* CsHgAs3O6 [R3]: MACE-MPA-0 (machine-learned potential) volume of the unit cell (hexagonal axes, Z = 3) 710.0 Å³
* Au2AgZn [P4/mmm]: DFT (LDA) volume of the unit cell (Z = 1) 62.88 Å³, volume per atom 15.72 Å³
* hexagonal Hf2GaN [P63/mmc, #194]: DFT (PBEsol) volume of the unit cell 121.0 Å³, number of atoms in the cell 8
* rhombohedral MgHg2Be2Te5 [R3m, #160]: PET-OMAD-S (machine-learned potential) volume of the unit cell (hexagonal axes, Z = 6) 1746 Å³
* orthorhombic SnSSe [I212121, #24]: MACE-MPA-0+D3(BJ) (machine-learned potential) volume of the unit cell (Z = 4) 334.7 Å³, volume per atom 27.89 Å³
* monoclinic Ga6P2AsSb3 [Pm, #6]: DFT (PBEsol) volume of the unit cell 295.1 Å³, number of atoms in the cell 12
* CaZnPt3O8 [R3m]: MACE-MPA-0 (machine-learned potential) volume of the unit cell (hexagonal axes, 39 atoms) 501.4 Å³
* tetragonal K3CrS4 [P-421c, #114]: DFT (r2SCAN) volume of the unit cell (16 atoms) 444.8 Å³
* tetragonal HfTiTl4Al6 [I-42m, #121]: PET-MAD-S 1.6 (machine-learned potential) volume of the unit cell (24 atoms) 489.2 Å³, volume per atom 20.38 Å³
* monoclinic RuAsP [P2/m, #10]: r²SCAN+rVV10 volume of the unit cell (6 atoms) 93.66 Å³, volume per atom 15.61 Å³
* rhombohedral sodium yttrium sulfide (NaYS2) [R-3m, #166]: PET-MAD-S 1.6 (machine-learned potential) volume of the unit cell (hexagonal axes) 272.5 Å³, number of atoms in the cell 12
* orthorhombic Ag2Sc4BiAsSe4 [C222, #21]: r²SCAN+rVV10+SOC volume of the unit cell 686.4 Å³, number of atoms in the cell 24